First-principles data

We ran r²SCAN on Zn2InTaN4 in Pmn21 and found that its 1D u_rms(Zn) at 0 K is 0.042 angstrom, its 1D u_rms(In) at 0 K is 0.035 angstrom, its 1D u_rms(Ta) at 0 K is 0.027 angstrom and its 1D u_rms(N) at 0 K is 0.052 angstrom.
When CsCl-type uranium monoantimonide is calculated with r2SCAN+rVV10, the 1D u_rms(U) at 0 K is 0.032 angstrom and the 1D u_rms(Sb) at 0 K is 0.037 angstrom.
When monoclinic cesium mercury chloride (CsHg5Cl11) in C2/m is calculated with r2SCAN+rVV10, the 1D u_rms(Cs) at 0 K is 0.053 angstrom, the 1D u_rms(Hg) at 0 K is 0.047 angstrom and the 1D u_rms(Cl) at 0 K is 0.066 angstrom.
We ran r2SCAN+rVV10 on monoclinic La2NI3 in C2/m and found that its 1D u_rms(La) at 0 K is 0.037 angstrom, its 1D u_rms(N) at 0 K is 0.063 angstrom and its 1D u_rms(I) at 0 K is 0.043 angstrom.
We ran r²SCAN on monoclinic ordered CaSe0.25S0.75 in P2/c and found that its 1D u_rms(Ca) at 0 K is 0.051 angstrom, its 1D u_rms(Se) at 0 K is 0.042 angstrom and its 1D u_rms(S) at 0 K is 0.052 angstrom.
When monoclinic scandium sesquitelluride in P21/m is calculated with r2SCAN+rVV10, the 1D u_rms(Sc) at 0 K is 0.049 angstrom and the 1D u_rms(Te) at 0 K is 0.039 angstrom.
When monoclinic barium iron selenide (BaFe2Se3) in Pm is calculated with r2SCAN+rVV10, the 1D u_rms(Ba) at 0 K is 0.048 angstrom, the 1D u_rms(Fe) at 0 K is 0.046 angstrom and the 1D u_rms(Se) at 0 K is 0.048 angstrom.
When tetragonal holmium silver telluride (HoAgTe2) in P-421m is calculated with r2SCAN+rVV10, the 1D u_rms(Ag) at 0 K is 0.053 angstrom, the 1D u_rms(Ho) at 0 K is 0.038 angstrom and the 1D u_rms(Te) at 0 K is 0.040 angstrom.
When tetragonal tantalum molybdenum nitride (TaMoN) in P4/nmm is calculated with r²SCAN, the 1D u_rms(Ta) at 0 K is 0.026 angstrom, the 1D u_rms(Mo) at 0 K is 0.029 angstrom and the 1D u_rms(N) at 0 K is 0.049 angstrom.
When tetragonal praseodymium platinum boride (PrPt3B) in P4mm is calculated with r²SCAN, the 1D u_rms(Pr) at 0 K is 0.034 angstrom, the 1D u_rms(Pt) at 0 K is 0.030 angstrom and the 1D u_rms(B) at 0 K is 0.062 angstrom.
When monoclinic CsMnGa2(PO4)3·2H2O in C2/c is calculated with r2SCAN+U, the 1D u_rms(Cs) at 0 K is 0.047 angstrom, the 1D u_rms(Mn) at 0 K is 0.046 angstrom, the 1D u_rms(Ga) at 0 K is 0.037 angstrom, the 1D u_rms(H) at 0 K is 0.143 angstrom, the 1D u_rms(P) at 0 K is 0.041 angstrom and the 1D u_rms(O) at 0 K is 0.062 angstrom.
When cubic titanium zinc nitride (Ti3Zn3N) in Fd-3m is calculated with r²SCAN, the 1D u_rms(Ti) at 0 K is 0.041 angstrom, the 1D u_rms(Zn) at 0 K is 0.041 angstrom and the 1D u_rms(N) at 0 K is 0.052 angstrom.
When tetragonal SnHgCuAgS4 in I-4 is calculated with r²SCAN, the 1D u_rms(Ag) at 0 K is 0.056 angstrom, the 1D u_rms(Cu) at 0 K is 0.055 angstrom, the 1D u_rms(Hg) at 0 K is 0.046 angstrom, the 1D u_rms(Sn) at 0 K is 0.040 angstrom and the 1D u_rms(S) at 0 K is 0.053 angstrom.
When rhombohedral rubidium samarium oxide (RbSmO2) in R-3m is calculated with r²SCAN, the 1D u_rms(Rb) at 0 K is 0.048 angstrom, the 1D u_rms(Sm) at 0 K is 0.032 angstrom and the 1D u_rms(O) at 0 K is 0.059 angstrom.
When monoclinic yttrium oxyorthosilicate in P21/c is calculated with r²SCAN, the 1D u_rms(Y) at 0 K is 0.035 angstrom, the 1D u_rms(Si) at 0 K is 0.040 angstrom and the 1D u_rms(O) at 0 K is 0.056 angstrom.
When rhombohedral scandium tungsten oxide (Sc6WO12) in R-3 is calculated with r²SCAN, the 1D u_rms(Sc) at 0 K is 0.042 angstrom, the 1D u_rms(W) at 0 K is 0.026 angstrom and the 1D u_rms(O) at 0 K is 0.055 angstrom.
When SmTiO3 in Pnma is calculated with r2SCAN+U, the 1D u_rms(Sm) at 0 K is 0.032 angstrom, the 1D u_rms(Ti) at 0 K is 0.037 angstrom and the 1D u_rms(O) at 0 K is 0.056 angstrom.
When monoclinic MgV2O10P2 in P21/c is calculated with r2SCAN+U, the 1D u_rms(Mg) at 0 K is 0.051 angstrom, the 1D u_rms(V) at 0 K is 0.037 angstrom, the 1D u_rms(P) at 0 K is 0.038 angstrom and the 1D u_rms(O) at 0 K is 0.057 angstrom.
We ran r2SCAN+rVV10 on tetragonal cesium silver titanium sulfide (Cs2Ag2TiS4) in P42/mcm and found that its 1D u_rms(Cs) at 0 K is 0.048 angstrom, its 1D u_rms(Ag) at 0 K is 0.051 angstrom, its 1D u_rms(Ti) at 0 K is 0.044 angstrom and its 1D u_rms(S) at 0 K is 0.056 angstrom.
We ran r²SCAN on monoclinic magnesium niobium oxide (Mg3Nb2O8) in C2/m and found that its 1D u_rms(Mg) at 0 K is 0.050 angstrom, its 1D u_rms(Nb) at 0 K is 0.033 angstrom and its 1D u_rms(O) at 0 K is 0.056 angstrom.
We ran r2SCAN+rVV10 on monoclinic rubidium thallium chloride (Rb5TlCl6) in C2/m and found that its 1D u_rms(Rb) at 0 K is 0.056 angstrom, its 1D u_rms(Tl) at 0 K is 0.048 angstrom and its 1D u_rms(Cl) at 0 K is 0.069 angstrom.
When Ga2SbAs in I-42d is calculated with r2SCAN+rVV10, the 1D u_rms(Ga) at 0 K is 0.044 angstrom, the 1D u_rms(Sb) at 0 K is 0.038 angstrom and the 1D u_rms(As) at 0 K is 0.041 angstrom.
We ran r²SCAN on cubic bismuth rhodium sulfide (BiRhS) in P213 and found that its 1D u_rms(Bi) at 0 K is 0.029 angstrom, its 1D u_rms(Rh) at 0 K is 0.033 angstrom and its 1D u_rms(S) at 0 K is 0.046 angstrom.
When Ga-1212 (GaCu2YSr2O7) is calculated with r²SCAN, the 1D u_rms(Sr) at 0 K is 0.041 angstrom, the 1D u_rms(Y) at 0 K is 0.036 angstrom, the 1D u_rms(Cu) at 0 K is 0.039 angstrom, the 1D u_rms(Ga) at 0 K is 0.038 angstrom and the 1D u_rms(O) at 0 K is 0.059 angstrom.